Compound & Space group & System & experimental value & Functional & Remark & Result \\
\hline
MgDy₂O₂Cl₄ & P3̄m1, No. 164 & - & - & r²SCAN+rVV10 & - & formation enthalpy -3.10 eV per atom \\
Ba2MoO4 & I4/mmm & - & - & DFT-r2SCAN & - & mass density 6.57 g/cm³; cohesive energy E_c 5.71 eV per atom; density of states at the Fermi level 0.185 per eV per atom \\
Co₂FeTi & Fm3̄m, No. 225 & - & - & DFT-r2SCAN & - & mass density 7.46 g/cm³; energy relative to competing phases 7 meV/atom; cohesive energy E_c 5.01 eV per atom; density of states at the Fermi level 0.46 per eV per atom \\
TiAgAl2 & P4/mmm & - & - & PET-MAD-S 1.6 (machine-learned potential) & without LO-TO splitting & ω_max(Γ) 280 cm-1 \\
CuGd₂RbSe₄ & Cmcm, No. 63 & - & - & r²SCAN+rVV10 & - & magnetization M 0.00 μ_B/atom \\
delafossite copper gallium oxide & R3̄m, No. 166 & - & a = 2.977, c = 17.171 Å (delafossite), density 6.034 g/cm³ (X-ray) & DFT-r2SCAN & - & lattice constant a 2.974 angstrom; lattice parameter c 17.19 angstrom; mass density 6.251 g/cm³; average distance from each atom to its closest neighbor 1.890 angstrom \\
LuIn2GaO6 & R3 & - & - & vdW-DF2 & doubtful & reciprocal of the direction-averaged inverse hole effective mass 2.432 m_0 \\
alpha′-InAg₃ & - & (001) plane strained biaxially by -1.5%, remaining dimensions unchanged & - & DFT-r2SCAN & doubtful & average DOS within approximately ±0.2 eV of the Fermi level 0.280 states/eV per atom; E_strain 4.690 meV/atom \\